Computed values

Within vdW-DF2, TiSiC2 (space group P-4m2, no. 115) is found to have a ΔE_f of -0.2 eV/atom.
Within DFT (PBE), monoclinic NaSbS2 (space group C2/c, no. 15) is found to have a ΔE_f of -0.7 eV/atom.
columbite-(Mn) (MnNb2O6) was studied in r2SCAN+D4, where its ΔE_f equals -2.8 eV/atom.
A random alloy of Cu2HgSiSe3.583S0.417 (space group Pmn21) was studied in r2SCAN meta-GGA, where its ΔE_f equals -0.4 eV/atom.
Within r2SCAN meta-GGA, CaPb2(BO3)2 (space group C2/m, no. 12) is found to have a ΔE_f of -2.3 eV/atom.
Within r2SCAN meta-GGA, calcium silicide (CaSi23) (space group Pm-3n, no. 223) is found to have a ΔE_f of 0.1 eV/atom.
Within r2SCAN+rVV10, strontium lanthanum iodide (SrLaI4) (space group C2/c, no. 15) is found to have a ΔE_f of -1.8 eV/atom.
In experiments on AlAs (F-43m), the formation enthalpy is -116.3 kJ/mol (zincblende, 300 K). Within DFT (PBEsol), aluminum arsenide (AlAs) is found to have a ΔE_f of -0.4 eV/atom.
Within r2SCAN meta-GGA, TiSiSe (space group P4/nmm) (no spin) is found to have a ΔE_f of -0.9 eV/atom.
Within PET-OMat-S (machine-learned potential), the Ni-Co-Ga compound Ni3Co4Ga (space group P4/mmm, no. 123) is found to have a ΔE_f of 0.0 eV/atom.
Within r2SCAN meta-GGA, the V-Rh-Al compound VRh5Al4 (space group P4/mmm, no. 123) is found to have a ΔE_f of -1.0 eV/atom.
the Ti-Nb-Mo-Zn compound TiNbMoZn (space group P4mm, no. 99) was studied in r2SCAN meta-GGA, where its ΔE_f equals -0.2 eV/atom.
Sc6C2Bi3 (space group I4/mmm, no. 139) was studied in r2SCAN meta-GGA, where its ΔE_f equals -0.8 eV/atom.
europium chromium hydride (Eu2CrH6) (space group Fm-3m, no. 225) was studied in r2SCAN meta-GGA, where its ΔE_f equals -0.5 eV/atom.
Within r2SCAN meta-GGA, the Ca-La-Ir-Pd compound CaLaIrPd (space group F-43m, no. 216) is found to have a ΔE_f of -0.6 eV/atom.
Within r2SCAN meta-GGA, rubidium potassium osmium oxide (Rb2K3OsO6) (space group C2/m, no. 12) is found to have a ΔE_f of -1.5 eV/atom.